We ran AM05 on V_Al^0 (next to 2 P and 2 Sb) in orthorhombic Al3P2Sb (Imm2, No. 44) (54-atom cell, chemical potentials of the pure elements) (remark: doubtful: it includes the strain energy of another functional's geometry) and found that its formation energy is 2.57 eV.
When a neutral Si-on-Ru antisite in Zr3MoRu2Si3 (Cm) (27-atom cell, from the pure elements) is calculated with optB86b-vdW (remark: doubtful: it includes the strain energy of another functional's geometry), the formation energy is 1.48 eV.
We ran OFR2 on V_Ca^0 (next to 9 Ca and 3 La) in rhombohedral Ca3La2 (R-3m, No. 166) (Ca-rich environment, 35 atoms per supercell) (remark: doubtful: it includes the strain energy of another functional's geometry) and found that its formation energy is 1.28 eV.
When v_O^0 in monoclinic F5H2K2OV (C2/c, No. 15) (44-atom cell, chemical potentials of the pure elements) is calculated with r2SCAN+D3(BJ), the formation energy is 3.98 eV.
We ran HSE06+D3(BJ) on Se_i^0 in orthorhombic SSeW (Pmma, No. 51) (24-atom cell, chemical potentials of the pure elements) (remark: doubtful: it includes the strain energy of another functional's geometry) and found that its formation energy is 2.35 eV.
When Li_i^0 in monoclinic As5GaIn5Sb (Cm, No. 8) (36-atom cell, chemical potentials of the pure elements) is calculated with PET-OMAD-S+D3(BJ) (machine-learned potential), the formation energy is -0.93 eV.
When P_As^0 in hexagonal AsIn3P2 (P63mc, No. 186) (36-atom cell, chemical potentials of the pure elements) is calculated with HSE06 (remark: doubtful: it includes the strain energy of another functional's geometry), the formation energy is 0.06 eV.
We ran r2SCAN+D3(BJ) on H_i^0 in rhombohedral B4GaP5 (R3m, No. 160) (30-atom cell, chemical potentials of the pure elements) and found that its formation energy is 1.84 eV.
We ran r2SCAN on V_B^0 in orthorhombic B4Ta3 (Immm, No. 71) (under B-rich conditions, 4i site with fractional coordinates 0, 0, 0.44) and found that its formation energy is 0.87 eV.
When O_i^0 in monoclinic GaI4Y (C2/m, No. 12) (36-atom cell, chemical potentials of the pure elements) is calculated with N12 (remark: doubtful: it includes the strain energy of another functional's geometry), the formation energy is -1.78 eV.
When Zr_Se^0 (4-fold site) in rhombohedral ScSe8Zr4 (R-3m, No. 166) (26-atom cell, chemical potentials of the pure elements) is calculated with mBEEF (remark: doubtful: it includes the strain energy of another functional's geometry), the formation energy is 3.68 eV.
When a neutral La vacancy (17-fold site) in La5Si3O (Fmmm) (36-atom cell, from the pure elements) is calculated with r2SCAN, the formation energy is 1.97 eV.
When V_N^0 in orthorhombic Mo2N4Zr (Pbcn, No. 60) (μ_N at the N-rich limit) is calculated with r2SCAN, the formation energy is 3.01 eV.
When V_S^0 (site 7 of 10) in monoclinic Mo4S10Ta (Cm, No. 8) (30-atom cell, chemical potentials of the pure elements) is calculated with PET-OMat-S (machine-learned potential) (remark: doubtful: it includes the strain energy of another functional's geometry), the formation energy is 2.88 eV.
When a neutral Se vacancy (next to 3 Cd and 1 Mg) in MgCdSSe (Pm) (32-atom cell, from the pure elements) is calculated with MS-PBEl (remark: doubtful: it includes the strain energy of another functional's geometry), the formation energy is 2.67 eV.
When Nb_Al^0 (next to 6 Al and 6 Nb) in hexagonal AlNNbTi (P-6m2, No. 187) (32-atom cell, chemical potentials of the pure elements) is calculated with PBEsol, the formation energy is 1.09 eV.
We ran r2SCAN+rVV10 on V_Hg^0 in cubic ordered Hg0.25Cd0.75Te (P-43m, No. 215) (μ_Hg at the Hg-rich limit) and found that its formation energy is 1.85 eV.
We ran TM on V_Co^0 in orthorhombic Al6CoCu (Pmmm, No. 47) (32-atom cell, chemical potentials of the pure elements) (remark: doubtful: it includes the strain energy of another functional's geometry) and found that its formation energy is 1.63 eV.
We ran r2SCAN on a neutral Li vacancy in LiNbO2 (P63/mmc) (Li-rich) and found that its formation energy is 2.22 eV.
When V_Sr^0 in rhombohedral B3O9ScSr3 (R-3, No. 148) (μ_Sr at the Sr-rich limit) is calculated with r2SCAN, the formation energy is 10.18 eV.
We ran r2SCAN on Cu_i^0 in orthorhombic Cd6SSe2Te3 (Pmm2, No. 25) (24-atom cell, chemical potentials of the pure elements) and found that its formation energy is 1.94 eV.
We ran PBEsol on a neutral Ba vacancy in BaMgAg (I4/mmm) (30-atom cell, from the pure elements) and found that its formation energy is 1.65 eV.
We ran PET-MAD-S 1.6 (machine-learned potential) on a neutral Mo vacancy in Ba2TiMoO6 (Fm-3m) (40-atom cell, from the pure elements) and found that its formation energy is 2.98 eV.
We ran r2SCAN on v_O^0 in cubic CaO12Pd3V4 (Im-3, No. 204) (μ_O at the O-rich limit) and found that its formation energy is 2.88 eV.
We ran r2SCAN on V_Ir^0 in B19 IrMo (Pmma, No. 51) (μ_Ir at the Ir-rich limit) and found that its formation energy is 3.57 eV.
We ran r2SCAN on V_Se^0 (site 9 of 9) in triclinic SSe9Sn3Ta2 (P1, No. 1) (30-atom cell, chemical potentials of the pure elements) (remark: doubtful: it includes the strain energy of another functional's geometry) and found that its formation energy is 1.41 eV.
We ran SevenNet-l3i5 (machine-learned potential) on a neutral Sn-on-Au antisite in AuCu3Sn2Bi2 (P3m1) (32-atom cell, from the pure elements) and found that its formation energy is 0.69 eV.
When V_K^0 (6-fold site) in monoclinic AsAuK2S4 (P21/m, No. 11) (32-atom cell, chemical potentials of the pure elements) is calculated with HSE06 (remark: doubtful: it includes the strain energy of another functional's geometry), the formation energy is 3.99 eV.
When V_Pd^0 (next to 2 Mg, 8 Pd and 2 W) in tetragonal MgPd6W (P4/mmm, No. 123) (32-atom cell, chemical potentials of the pure elements) is calculated with PET-OMat-S (machine-learned potential), the formation energy is 2.01 eV.
We ran TM on Li_i^0 in triclinic Ga5In2Sb7 (P1, No. 1) (28-atom cell, chemical potentials of the pure elements) (remark: doubtful: it includes the strain energy of another functional's geometry) and found that its formation energy is -0.26 eV.
We ran r2SCAN on V_Mn^0 in hexagonal C2GaGeMn4 (P-6m2, No. 187) (Wyckoff position 2g (0, 0, 0.34), Mn-rich limit) and found that its formation energy is 1.57 eV.
When V_Pt^0 in tetragonal Au4Pt4Y (I4/mmm, No. 139) (μ_Pt at the Pt-rich limit) is calculated with r2SCAN, the formation energy is 0.54 eV.